| Compound | Symmetry | Method | Result |
|---|---|---|---|
| BaLaCuS3 | Pnma | DFT-r2SCAN | conventional cell volume (Z = 4) 570.7 Å³ |
| HfTi2C2N | P3m1 | DFT-r2SCAN | conventional cell volume 64.31 Å³; number of formula units Z 1 |
| Al3BiAsSb | P3m1 | PET-OMat-S (machine-learned potential) | conventional cell volume (6 atoms) 173.7 Å³ |
| MgNb2S4 | Pnnm | PET-OMat-S (machine-learned potential) | conventional cell volume (Z = 2) 256.8 Å³ |
| TiRhSi | Pnma | DFT-r2SCAN | conventional cell volume (Z = 4) 172.0 Å³ |
| ordered BeGe0.5Si0.5P2 | I-4 | GAM | conventional cell volume (16 atoms) 274.2 Å³ |
| Sr3PbH2 | Cmcm | DFT-HSE06 | conventional cell volume 661.9 Å³; number of formula units Z 4 |
| Ba2SnOF6 | Cc | DFT-r2SCAN | conventional cell volume 640.0 Å³; number of atoms in the cell 40; volume per atom 16.00 Å³ |
| Tl2Cu2SnSe4 | Fmm2 | DFT-HSE06 | conventional cell volume (Z = 4) 914.3 Å³; volume per atom 25.40 Å³ |
| ordered PbZr0.5Ti0.5O3 | R3m | DFT-HSE06 | conventional cell volume (hexagonal axes) 402.9 Å³; number of atoms in the cell 30 |
| Zr3TiPd12 | P-3m1 | SevenNet-l3i5 (machine-learned potential) | conventional cell volume 258.8 Å³; number of formula units Z 1; volume per atom 16.18 Å³ |
| CaGa2As2 | P21/c | DFT-PBEsol | conventional cell volume 441.8 Å³; number of formula units Z 4 |